[r2SCAN+rVV10] Sr3Se2S (010) surface (Immm), terminated by Sr3Se2S over Sr3Se2S: half the trace of the surface stress tensor (tensile positive) = 0.8 N/m
[r2SCAN+rVV10] Cs2GeSe4 (001) surface (C2/m), terminated by Se over Cs: half the trace of the surface stress tensor (tensile positive) = 0.1 N/m
[r2SCAN] CsCl-type CoSi (Pm-3m), (111) surface, ending in half a plane of Si over Co: half the trace of the surface stress tensor (tensile positive) = 3.6 N/m
[r2SCAN] half-Heusler BiPtEr (110) surface, terminated by BiPtEr over BiPtEr: half the trace of the surface stress tensor (tensile positive) = 1.3 N/m
[r2SCAN] NiCoSi4 (001) surface (P4/mmm), terminated by a half layer of Ni over 2 Si: half the trace of the surface stress tensor (tensile positive) = 0.9 N/m
[r2SCAN+rVV10] TbCsS2 (0001) surface (R-3m), terminated by a half layer of Cs over S: half the trace of the surface stress tensor (tensile positive) = 0.2 N/m
[r2SCAN] FeB-type YCu (Pnma), (001) surface, ending in YCu over YCu: half the trace of the surface stress tensor (tensile positive) = 1.0 N/m
[r2SCAN] Ba4RhO6 (R-3c), (11-20) surface, ending in 2 Ba over 2 O: half the trace of the surface stress tensor (tensile positive) = 0.8 N/m